Simulation summary

TiAlB4 (P6/mmm) | r2SCAN meta-GGA | unit cell volume (12 atoms) 101.8 Å³ | volume per atom 8.480 Å³
Ba2Pd6AgSi (C2/m) | r2SCAN meta-GGA | unit-cell volume (20 atoms) 437.2 Å³